Calculated properties

MACE-MPA-0 (machine-learned potential) gives SrRu2O6 (space group P-31m) a conventional cell volume (9 atoms) of 131.0 Å³. PET-OMAD-S (machine-learned potential) gives HgZn₅S₄Te₂ (space group #146) a unit-cell volume (hexagonal axes, Z = 3) of 824.3 Å³. PET-OMAD-S (machine-learned potential) predicts that Cd₂SSe (space group #166) has a unit cell volume (hexagonal axes) of 252.4 Å³, a number of formula units Z of 3 and a volume per atom of 21.03 Å³. r²SCAN predicts that cesium copper niobium telluride (Cs₂CuNbTe₄) (space group #57) has a cell volume (Z = 4) of 1283 Å³. GGA-PBEsol gives TiGeSi (space group #15) a volume of the unit cell (12 atoms) of 175.7 Å³. GGA-PBEsol predicts that intermetallic PdPt₂In₃ (space group #164) has a unit cell volume of 104.3 Å³ and a number of formula units Z of 1. GGA-PBEsol gives intermetallic ScHf₂In₃ (space group #65) a unit cell volume of 251.6 Å³ and a number of formula units Z of 2. PET-OMat-S (machine-learned potential) gives RuCuAl2 (space group Fm-3m) a unit-cell volume of 213.8 Å³, a number of atoms in the cell of 16 and a volume per atom of 13.36 Å³. GFN1-xTB (tight binding) gives SnSi₂Ge (space group #42) a conventional cell volume of 415.0 Å³ and a number of atoms in the cell of 16. GGA-PBEsol predicts that barium lithium selenide (BaLi₂Se₂) (space group #139) has a unit cell volume (10 atoms) of 222.4 Å³. GGA-PBE gives HfMoC2 (space group P4/mmm) a volume of the unit cell of 45.48 Å³, a number of formula units Z of 1 and a volume per atom of 11.37 Å³. MACE-MPA-0+D3(BJ) (machine-learned potential) gives HgHfF6 (space group R-3) (remark: doubtful: it relaxed to a cell whose proportions differ from the given one's by over 8%) a unit cell volume (hexagonal axes) of 402.4 Å³ and a number of atoms in the cell of 24. LDA predicts that Al₄NP₂As (space group #160) has a unit-cell volume (hexagonal axes) of 429.3 Å³ and a number of formula units Z of 3. r²SCAN gives palladium selenide (Pd₁₅Se₂) (space group #51) a conventional cell volume of 550.8 Å³ and a number of formula units Z of 2. HSE gives RbPbSbBr₅Cl (space group #1) (remark: doubtful: the cells may differ in a second way, such as a distortion that only some of them made, so their differences needn't come from the stated change) a unit-cell volume of 373.1 Å³, a number of formula units Z of 1 and a volume per atom of 41.45 Å³. r²SCAN gives lanthanum gold germanide (LaAu₂Ge₂) (space group #139) a unit-cell volume of 209.4 Å³ and a number of formula units Z of 2. HISS+SOC predicts that intermetallic TiTaNb₂ (space group #216) has a unit-cell volume (Z = 4) of 284.9 Å³. r²SCAN gives Hf3TiPt4 (space group Pm) a unit-cell volume (8 atoms) of 144.5 Å³. r2SCAN+rVV10 predicts that BaBiO2I (space group P4/mmm) has a conventional cell volume of 240.3 Å³ and a number of atoms in the cell of 10. GFN1-xTB (tight binding) gives gallium arsenide (GaAs) a unit cell volume of 193.1 Å³, a number of formula units Z of 4 and a volume per atom of 24.14 Å³. r²SCAN predicts that Li4TlTe3 (space group P4/mmm) has a unit-cell volume (8 atoms) of 208.9 Å³. LDA gives ε-FeSi (space group P213) a unit cell volume of 83.36 Å³ and a number of atoms in the cell of 8. PET-OMat-S (machine-learned potential) predicts that intermetallic Sr₃ZnIn₂ (space group #123) has a volume of the unit cell (Z = 1) of 195.9 Å³. HSE gives SrGeO₃ (space group #2) a volume of the conventional unit cell (Z = 12) of 912.0 Å³.